First-principles data

HfSe3 (space group P21/m) was studied in vdW-DF-cx, where its barrier height for layer gliding equals 2.36 meV/Å^2 and its barrier height for layer gliding (at the higher-barrier gap where there are two) equals 2.36 meV/Å^2.

Within r2SCAN, SrHgAsF (space group P4/nmm) is found to have a net magnetization of 0.0 μB per atom.